Within r2SCAN, ZnRu2Nb [#225] is found to have a 11 component of the elastic stiffness tensor in Voigt notation of 318 GPa, a 12 component of the elastic stiffness tensor in Voigt notation of 195 GPa and a 44 component of the elastic stiffness tensor in Voigt notation of 111 GPa.